Computed values

Compound, Space group, Theory, Result
Cu6PtGe, P-6m2, MS1, volume of the conventional unit cell 97.53 Å³; number of formula units Z 1
LiH2PO4, P42cm, r2SCAN+D4, volume of the conventional unit cell 154.7 Å³; number of atoms in the cell 16; volume per atom 9.670 Å³